DFT results

harmonic phonons in HSE06 (as a correction to r2SCAN's) gives ZrSi2O6 in P-31m an upper-to-lower edge frequency ratio of the lowest phonon band gap (HSE06, 1 if no gap) of 1, a HSE06 zero-point energy of 93.9 meV per atom, a lattice vibrational entropy at 298 K from HSE06 harmonic phonons of 102.6 J/(mol K) and a CV (298 K, harmonic, HSE06) of 139.5 J/(mol K).
harmonic phonons in HSE06 (as a correction to r2SCAN's) gives ordered Mg0.2Cd0.8O in C2/m (element: Mg) an upper-to-lower edge frequency ratio of the lowest phonon band gap (HSE06, 1 if no gap) of 1, a HSE06 zero-point energy of 46.4 meV per atom, a lattice vibrational entropy at 298 K from HSE06 harmonic phonons of 51.4 J/(mol K), a CV (298 K, harmonic, HSE06) of 43.4 J/(mol K), a centroid of the Mg partial vibrational density of states (VDOS) in HSE06 of 260 cm⁻¹ and a HSE06-calculated mean force constant of the magnesium sublattice of 104 N/m.
harmonic phonons in HSE06 (as a correction to r2SCAN's) predicts that germanium dioxide (GeO2) in Pa-3 (element: Ge) has an upper-to-lower edge frequency ratio of the lowest phonon band gap (HSE06, 1 if no gap) of 1, a HSE06 zero-point energy of 84.4 meV per atom, a lattice vibrational entropy at 298 K from HSE06 harmonic phonons of 39.3 J/(mol K), a CV (298 K, harmonic, HSE06) of 50.4 J/(mol K), a centroid of the Ge partial vibrational density of states (VDOS) in HSE06 of 270 cm⁻¹ and a HSE06-calculated mean force constant of the germanium sublattice of 374 N/m. Experiment gives GeO2 (phase not stated) a standard entropy of 13.21 cal/(mol K) (298 K) and a heat capacity of 52.1 J/(mol K) (298 K).
harmonic phonons in HSE06 (as a correction to r2SCAN's) gives lithium metatitanate (Li2TiO3) in C2/m (element: Ti) an upper-to-lower edge frequency ratio of the lowest phonon band gap (HSE06, 1 if no gap) of 1, a HSE06 zero-point energy of 71.9 meV per atom, a lattice vibrational entropy at 298 K from HSE06 harmonic phonons of 94.8 J/(mol K), a CV (298 K, harmonic, HSE06) of 111.0 J/(mol K), a centroid of the Ti partial vibrational density of states (VDOS) in HSE06 of 308 cm⁻¹ and a HSE06-calculated mean force constant of the titanium sublattice of 376 N/m. When Li2TiO3 (C2/c) is measured, the standard entropy is 91.8 J/(mol K) (298.15 K) and the heat capacity is 109.9 J/(mol K) (298.15 K).
harmonic phonons in HSE06 (as a correction to r2SCAN's) gives PbMg2O4 in Fd-3m an upper-to-lower edge frequency ratio of the lowest phonon band gap (HSE06, 1 if no gap) of 1.13, a HSE06 zero-point energy of 67.1 meV per atom, a lattice vibrational entropy at 298 K from HSE06 harmonic phonons of 126.7 J/(mol K) and a CV (298 K, harmonic, HSE06) of 133.7 J/(mol K).
harmonic phonons in HSE06 (as a correction to r2SCAN's, with PBEsol+U's Born charges) predicts that vanadium monoxide (VO) in Pmmn (element: V) has an upper-to-lower edge frequency ratio of the lowest phonon band gap (HSE06, 1 if no gap) of 1.17, a HSE06 zero-point energy of 65.1 meV per atom, a lattice vibrational entropy at 298 K from HSE06 harmonic phonons of 33.8 J/(mol K), a CV (298 K, harmonic, HSE06) of 39.0 J/(mol K), a centroid of the V partial vibrational density of states (VDOS) in HSE06 of 260 cm⁻¹ and a HSE06-calculated mean force constant of the vanadium sublattice of 227 N/m. Experimentally, VO (B1, Fm-3m) has a standard entropy of 38.9 J/(mol K) (298 K). Experimentally, VO (Fm-3m) has a heat capacity of 45.5 J/(mol K) (298.15 K).
harmonic phonons in HSE06 (with PBEsol+U's Born charges) predicts that Sm2MnRhO6 in P-1 (element: O) has an upper-to-lower edge frequency ratio of the lowest phonon band gap (HSE06, 1 if no gap) of 1, a HSE06 zero-point energy of 63.3 meV per atom, a lattice vibrational entropy at 298 K from HSE06 harmonic phonons of 199 J/(mol K), a CV (298 K, harmonic, HSE06) of 195 J/(mol K), an O-projected mean phonon frequency ⟨ω⟩ from HSE06 of 432 cm⁻¹ and a HSE06-calculated mean force constant of the oxygen sublattice of 195 N/m.
harmonic phonons in HSE06 (as a correction to r2SCAN's) predicts that PaNbO5 in C2/m (element: O) has an upper-to-lower edge frequency ratio of the lowest phonon band gap (HSE06, 1 if no gap) of 1, a HSE06 zero-point energy of 60.8 meV per atom, a lattice vibrational entropy at 298 K from HSE06 harmonic phonons of 156.1 J/(mol K), a CV (298 K, harmonic, HSE06) of 138.6 J/(mol K), an O-projected mean phonon frequency ⟨ω⟩ from HSE06 of 374 cm⁻¹ and a HSE06-calculated mean force constant of the oxygen sublattice of 182 N/m.